Calculated properties

| formula | theory | remark | modulus of elasticity in tension [GPa] | average bond length d_avg [Å] | formation energy [eV/atom] | P [GPa] |
|---|---|---|---|---|---|---|
| glassy Si0.92H0.08 (mass density 2.207 g cm⁻³) | r²SCAN+rVV10 | a learned potential made the glass | 106 | 2.362 | 0.241 | -0.63 |
| glassy Si0.22C0.42H0.36 (mass density 2.080 g cm⁻³) | r²SCAN+rVV10 | a learned potential made the glass | 134.033 | 1.829 | 0.059 | -0.439 |